Formula & Space group & Theory & Formation enthalpy [eV atom⁻¹] \\
\hline
strontium rhodium iridium oxide (SrRhIrO6) & P312 & DFT (r2SCAN) & -1.39 \\
ordered BaCu3Ga0.5Al0.5 & R-3m & DFT (r2SCAN) & -0.10 \\